Within r2SCAN+U, La2NiGaO6 (P21/c, No. 14) is found to have a number of electrons in occupied 5d states per La atom of 1.1, a VBM-referenced center of mass of the occupied La 5d partial DOS of -3.14 eV, a number of electrons in occupied 4f states per La atom of 0.2, a VBM-referenced center of mass of the occupied La 4f partial DOS of -2.29 eV, a number of electrons in occupied 3d states per Ni atom of 8.0 and a VBM-referenced center of mass of the occupied Ni 3d partial DOS of -3.73 eV. Within r2SCAN+rVV10, a film of Ta2N (10-10) on MgCN2 (01-12) is found to have a shortest distance across the interface of 2.14 Å and an interfacial dipole of 1.09 eV. C16H12Cl3FeN2O2 (P-1, No. 2) was studied in r2SCAN+rVV10, where its principal EFG component Vzz at the Fe site equals -7.47 ×10²¹ V/m² and its EFG asymmetry parameter η at the Fe site equals 0.24. Within r2SCAN, the 119Sn Mössbauer spectrum of Rh4SnSb3 (Pm) is found to have a Sn isomer shift δ (vs. CaSnO3 or SnO2) of 1.74 mm/s, an electric quadrupole splitting at the tin nucleus of -1.02 mm/s, a principal EFG component Vzz at the Sn site of 11.8 ×10²¹ V/m² and an EFG asymmetry parameter η at the Sn site of 0.55. Within PBEsol, TaIr5Al4 (P4/mmm, No. 123) is found to have a crystallographic density Dx of 15.06 g/cm3, an average distance from each atom to its closest neighbor of 2.590 Å, an a of 2.931 Å, a c of 16.05 Å and a ⟨dNN⟩ (Ta site, 12-fold coordination) of 2.848 Å. Within r2SCAN+rVV10, Sr2CaGaO (P4/mmm) is found to have a L* value of 67, a colour parameter a* of -1, a b* (CIELAB color) of 1 and a chroma (C*ab) of 2. Within r2SCAN+rVV10, Ag6Cu6Sb4TeSe12 (I-43m, No. 217) is found to have a nearest-neighbour bond length d(Cu–Se) of 2.32 Å, a nearest-neighbour bond length d(Cu–Te) of 2.52 Å, a nearest-neighbour bond length d(Sb–Se) of 2.58 Å and a nearest-neighbour bond length d(Ag–Se) of 2.62 Å. Within r2SCAN, Ba2AgPtO6 (I4/m, No. 87) (evaluated at temperature T = 300 K) is found to have an upper cut-off frequency enclosing 50% of the integrated spectral thermal conductivity κ(ω) of 43 cm^-1 and an upper cut-off frequency enclosing 90% of the integrated spectral thermal conductivity κ(ω) of 231 cm^-1. NaTl2PaSe4 (P2/m) was studied in r2SCAN+rVV10, where its electron band mass equals 4.30 mₑ. Within r2SCAN, In2PSb (R3m) is found to have a crystallographic density Dx of 5.236 g/cm3, an average distance from each atom to its closest neighbor of 2.650 Å, an a of 4.404 Å, a c of 43.32 Å and a ⟨dNN⟩ (In site, 4-fold coordination) of 2.704 Å. Within r2SCAN+U, La3Al2VO9 (C2/m) is found to have an average on-site plus induced spin moment μs per V of 2 μ_B. Within r2SCAN, TiWO4 (P21/c) is found to have a crystallographic density Dx of 7.66 g/cm3, a ΔE vs. competing phases of 28 meV per atom and an E_coh per atom of 6.69 eV per atom. Within r2SCAN+rVV10, K4CdP2 (R-3m, No. 166) is found to have a principal EFG component Vzz at the Cd site of -33.2 ×10²¹ V/m², an EFG asymmetry parameter η at the Cd site of 0.00, a principal EFG component Vzz at the P site of 4.21 ×10²¹ V/m² and an EFG asymmetry parameter η at the P site of 0.00. Within r2SCAN, CaAgGaF6 (P-31c, No. 163) is found to have an average volume of silver atoms by Bader partitioning of 20.7 Å3, an average volume of calcium atoms by Bader partitioning of 12.4 Å3, an average volume of gallium atoms by Bader partitioning of 6.5 Å3 and an average volume of fluorine atoms by Bader partitioning of 15.1 Å3. SrCu2S2 (Pnma, No. 62) was studied in HSE06, where its calculated band gap Eg equals 2.0 eV. Zr3TiP2Se4 (Pm, No. 6) was studied in PBEsol+DMFT, where its max. long-lived d moment (PM state) equals 0.119 μ_B, its largest instantaneous d-electron local moment equals 1.552 μ_B and its QP mass enhancement equals 1.063.